Simulation summary

Cr4InAgTe8 (No. 216) was studied in r2SCAN + SOC, where its m_orb(Cr) for M ∥ a equals 0.015 Bohr magnetons. Within LDA, Cu2Sb3(10-11) surface (No. 167) (11.2 Å thin film) is found to have a density of states N(E) averaged over approximately E_F ± 0.2 eV of 0.412 states/eV per atom. Within HSE06, GeSi2As3 (No. 12) is found to have a calculated bandgap energy of 1.37 eV. Ca3Si2N2 (No. 11) was studied in r²SCAN, where its average Bader volume per Ca atom equals 13.7 Å3, its average Bader volume per Si atom equals 25.3 Å3 and its average Bader volume per N atom equals 18.9 Å3. Within r²SCAN, GaCuSr2 (No. 11) is found to have a reflectance (λ = 450 nm) of 41 %, a reflectance (λ = 550 nm) of 45 %, a reflectance (λ = 633 nm) of 57 % and a reflectance (λ = 650 nm) of 58 %. Within r²SCAN, crystalline MoN on top of amorphous HfSiO4, interfacial oxygen 4.5 nm⁻² (remark: a learned potential made the glass) is found to have a metal work function after separation from the dielectric of 5.397 eV. CeNa2Rb2S4 (No. 12) was studied in r2SCAN+rVV10, where its electron DOS effective mass equals 31 mₑ, its effective conduction band density of states (300 K) equals 4.4e+21 cm^-3, its gap to the next-higher conduction band equals 0.01 eV, its hole effective mass equals 4.3 mₑ, its hole DOS mass m_dh equals 7.2 mₑ and its effective density of states for holes at room temperature equals 4.8e+20 cm^-3. Within perturbation theory (r2SCAN), PbCsSb (No. 156) (temperature: 600, bands: hse06, carriers: holes, doping: 19) is found to have a high-frequency dielectric constant used as input to AMSET of 12.0. Within r²SCAN, Au2MnNb (No. 123) is found to have an unscreened Drude plasma energy of 5.18 eV, a smallest eigenvalue of the unscreened plasma frequency tensor of 2.80 eV, an energy of the lowest plasmon mode of 11.95 eV, a negative of the ratio of the real to the imaginary part of the permittivity at 633 nm of 0.32, a solar energy absorption of an opaque layer of 35 % and a visible transmittance T_vis at a film thickness of 10 nm of 25 %. Within r²SCAN, Al3PdZr3Ge2 (No. 189) is found to have a magnetic moment per atom of 0.07 Bohr magnetons per atom. CuRh6Cr (No. 123) was studied in r²SCAN, where its magnetic moment per atom equals 0.00 Bohr magnetons per atom. Within r²SCAN, ZnNiZr4 (No. 97) is found to have a bulk modulus B of 114 GPa.